{"formula": "NaIn3P2S2", "sg": "P-4m2", "xc": "PET-OMAD-S (machine-learned potential)", "unit cell volume [Å³]": 208.9, "number of formula units Z": 1, "volume per atom [Å³]": 26.12}
{"formula": "ReRhP2", "sg": "P2_1/m", "xc": "r²SCAN+rVV10", "unit cell volume (Z = 2) [Å³]": 110.1}
{"formula": "SrB4O7", "sg": "Pmn2_1", "xc": "optB86b-vdW", "unit cell volume [Å³]": 202.6, "number of formula units Z": 2, "volume per atom [Å³]": 8.440}
{"formula": "LiCN", "sg": "Pnma", "xc": "PBEsol", "unit cell volume (Z = 4) [Å³]": 211.3, "volume per atom [Å³]": 17.61}
{"formula": "CaLaZn4", "sg": "Immm", "xc": "r2SCAN", "unit cell volume (Z = 2) [Å³]": 267.6, "volume per atom [Å³]": 22.30}
{"formula": "HgPO2I", "sg": "P2_1/m", "xc": "LDA", "unit cell volume [Å³]": 182.6, "number of atoms in the cell": 10}
{"formula": "C16H24Cu3N2O22", "sg": "P-1", "xc": "r²SCAN+rVV10", "unit cell volume (67 atoms) [Å³]": 600.3}
{"formula": "RbCuPdF5", "sg": "Imma", "xc": "r²SCAN+U", "unit cell volume [Å³]": 496.6, "number of formula units Z": 4}
{"formula": "AgBSe2", "sg": "I-42d", "xc": "r2SCAN", "unit cell volume [Å³]": 305.8, "number of atoms in the cell": 16, "volume per atom [Å³]": 19.11}
{"formula": "BaSnN2", "sg": "R-3m", "xc": "r²SCAN+rVV10", "unit cell volume (hexagonal axes, 12 atoms) [Å³]": 189.0}
{"formula": "In4Al2P5As", "sg": "P3m1", "xc": "HSE06", "unit cell volume [Å³]": 291.2, "number of formula units Z": 1}
{"formula": "ZnSiAs2", "sg": "R3m", "xc": "r2SCAN", "unit cell volume (hexagonal axes) [Å³]": 261.3, "number of formula units Z": 3, "volume per atom [Å³]": 21.78}